Computed values

We ran r2SCAN+U on CuMgP2O7 (P-1) and found that its principal EFG component Vzz at the Cu site is -17.6 ×10²¹ V/m², its Cu quadrupolar asymmetry parameter ηQ is 0.36, its magnitude of the Cu quadrupole coupling constant is 93.4 MHz, its highest-frequency Cu NQR line is 47.7 MHz, its principal EFG component Vzz at the Mg site is 1.24 ×10²¹ V/m² and its Mg quadrupolar asymmetry parameter ηQ is 0.47.
We ran DFT (r2SCAN) on CaPtInSn (C2/m) and found that its magnitude of the In quadrupole coupling constant is 115 MHz, its highest-frequency In NQR line is 19.1 MHz, its principal EFG component Vzz at the Sn site is 13.9 ×10²¹ V/m² and its Sn quadrupolar asymmetry parameter ηQ is 0.18.
When PtAu2Sn4 (C2/m) is calculated with r2SCAN+rVV10, for the best-conducting or the mean polarisation, the lowest plasmon energy (best-conducting or mean polarization) is 13.92 eV.
We ran hybrid DFT (HSE06) on BaGeO3 (P-1) and found that its computed VBM–CBM gap is 5.18 eV.
When V3Fe2SiN (Fd-3m) is calculated with DFT (r2SCAN), the net magnetic moment μ is 0.00 μ_B/atom.
When BaVS3 (Pnma) is calculated with DFT (r2SCAN), the E_above_hull is 9 meV/atom, the cohesion energy is 4.78 eV per atom and the volumetric mass density is 3.98 g/cm³. Experimentally, BaVS3 (hexagonal, P63/mmc) has a density of 4.28 g/cm³ (X-ray diffraction).
We ran DFT (r2SCAN) on La3Ga4Al7 (C2/m) and found that its bulk elastic modulus is 74 GPa.
When YBCO-124 (Ba2YCu4O8) is calculated with RPBE, the net magnetic moment μ is 0.00 μ_B/atom.